Q: What does PET-OMat-S (machine-learned potential) give for Sc4Fe in No. 87?
A: The cell volume V is 210.5 Å³ and the number of atoms in the cell is 10.

Q: What does PET-OMat-S (machine-learned potential) give for Pb2CrReO6 in Fm-3m?
A: The volume of the conventional unit cell is 507.4 Å³ and the number of atoms in the cell is 40.

Q: What does optB86b-vdW give for La2NiZnB in No. 123?
A: The unit cell volume is 110.4 Å³ and the number of atoms in the cell is 5.

Task: estimate the r²SCAN result for MgScZrN3 in C2/m.
Answer: volume of the conventional unit cell (Z = 4) 274.6 Å³ and volume per atom 11.44 Å³

Task: estimate the r²SCAN result for YPaAl2C3 in No. 11.
Answer: unit cell volume (14 atoms) 202.2 Å³

Task: estimate the vdW-DF-cx result for LaYC2I2 in No. 8.
Answer: cell volume V (Z = 2) 309.4 Å³ and volume per atom 25.79 Å³

Task: estimate the r2SCAN+SOC result for ordered AgGaSe0.5S0.5Te in No. 5.
Answer: unit-cell volume (16 atoms) 425.4 Å³

Q: What does r²SCAN give for Th2SeS2 in No. 12?
A: The unit cell volume is 573.4 Å³ and the number of formula units Z is 4.

Task: estimate the r²SCAN result for Ag2NbO3 in No. 157.
Answer: volume of the unit cell (Z = 2) 180.0 Å³

Q: What does MACE-MPA-0 (machine-learned potential) give for CdZnGe2O6 in R3?
A: The volume of the conventional unit cell (hexagonal axes) is 334.2 Å³ and the number of formula units Z is 3.

Q: What does LDA give for AgCu2Sn in No. 25?
A: The cell volume (8 atoms) is 120.7 Å³.

Task: estimate the GGA-PBE result for ordered Cd0.5Zn0.5S in No. 156.
Answer: unit cell volume (4 atoms) 91.75 Å³

Q: What does GGA-PBEsol give for IrRhPt4Al8 in No. 10?
A: The cell volume (Z = 1) is 210.6 Å³.

Task: estimate the LDA result for germanane (GeH) in No. 164.
Answer: cell volume (Z = 2) 63.68 Å³ and volume per atom 15.92 Å³

Task: estimate the r2SCAN+rVV10 result for Cs2KDyCl6 in No. 225.
Answer: cell volume (40 atoms) 1356 Å³ and volume per atom 33.89 Å³

Q: What does LDA give for corundum-type In2O3 in R-3c?
A: The cell volume V (hexagonal axes) is 378.2 Å³ and the number of formula units Z is 6.

Q: What does r²SCAN give for Li2Mg2In in No. 87?
A: The unit cell volume is 787.2 Å³, the number of formula units Z is 8 and the volume per atom is 19.68 Å³.

Task: estimate the r²SCAN result for Ca11Mn2N10 in No. 8.
Answer: unit cell volume (Z = 2) 808.2 Å³

Q: What does r²SCAN give for wurtzite MgTe?
A: The cell volume V (4 atoms) is 134.9 Å³.

Task: estimate the r²SCAN result for cubic Rb2SnI6.
Answer: cell volume V (Z = 4) 1602 Å³

Task: estimate the GGA-PBEsol result for CoNi7Si3Ge in No. 6.
Answer: unit cell volume 129.4 Å³, number of atoms in the cell 12 and volume per atom 10.79 Å³

Q: What does GGA-PBEsol give for Ni7SnAl4 in P-3m1?
A: The conventional cell volume (12 atoms) is 145.9 Å³.

Q: What does GGA-PBEsol give for SrAg2SiSTe3 in Cm?
A: The cell volume (16 atoms) is 454.7 Å³.

Q: What does SevenNet-0 (machine-learned potential) give for Bi2S3 in No. 56?
A: The cell volume V is 569.1 Å³ and the number of atoms in the cell is 20.